Calculated properties

NiSi/Si(110), with interfacial Se
functional: r2SCAN with HSE06 band edges
remark: this method failed its lab check
Φ$_{Bn}$: 0.34 eV
Φ$_{Bp}$: 0.78 eV

amorphous SnO2 on 4H-SiC
functional: r2SCAN with hybrid band edges
remark: a learned potential made the glass; this method failed a lab check: barrier for electrons
electron injection barrier: -2.312 eV

delafossite PtCoO$_2$(01$\bar{1}$2)/tetragonal ZnSiAs$_2$(101) stack
functional: r2SCAN+rVV10 with HSE06 band edges
remark: this method failed a lab check: a barrier's change between two metals on one substrate
Φ$_{Bn}$: 1.14 eV
Φ$_{Bp}$: 0.56 eV

Rh(001)/corundum-structured Al$_2$O$_3$(01$\bar{1}$2) stack
functional: r2SCAN+rVV10 with HSE06 band edges
Φ$_{Bn}$: 4.47 eV

Sc$_3$Si$_5$/AlGaAs$_2$(001)
functional: r2SCAN with HSE06 band edges
remark: this method failed a lab check: a barrier's change between two contacts on one III–V crystal; this method failed a lab check: a barrier's change between two nitrides or other such compounds on Si or Ge
Φ$_{Bn}$: 0.82 eV
Φ$_{Bp}$: 0.92 eV

CuZn(110) on AlF3(01−12) (rhombohedral trifluoride structure)
functional: r2SCAN+rVV10 with HSE06 band edges
Φ$_{Bn}$: 2.04 eV

ML α-In$_2$Se$_3$ (octahedral In down) supported on Ir(100)
functional: r2SCAN+rVV10 with HSE06 band edges
remark: the sheet didn't stay whole; this method failed a lab check: a barrier's change between two contacts, against spectra
Φ$_{Bn}$: -0.240 eV
Φ$_{Bp}$: 1.78 eV

Fm-3m PtSn2(111) on I-42m Ag2BaGeS4(100)
functional: r2SCAN+rVV10 with HSE06 band edges
remark: this method failed a lab check: a barrier's change between two metals on one substrate
Φ$_{Bn}$: 1.03 eV
Φ$_{Bp}$: 0.596 eV

Ca on AlN(10-10)
functional: r2SCAN with HSE06 band edges
remark: this method failed its lab check
Φ$_{Bn}$: 3.06 eV
Φ$_{Bp}$: 2.55 eV

Fm-3m Ag(100) on Fm-3m K2Te(111), fit 3
functional: r2SCAN+rVV10 with HSE06 band edges
remark: this method failed a lab check: a barrier's change between two metals on one substrate
Φ$_{Bn}$: 0.616 eV
Φ$_{Bp}$: 2.17 eV

ScPt$_3$/AlGaN$_2$(0001)
functional: r2SCAN with HSE06 band edges
remark: this method failed its lab check
Φ$_{Bn}$: 2.64 eV
Φ$_{Bp}$: 1.55 eV

HfSn on Ga2AsP(001)
functional: r2SCAN with HSE06 band edges
remark: this method failed its lab check
Φ$_{Bn}$: 0.91 eV
Φ$_{Bp}$: 0.90 eV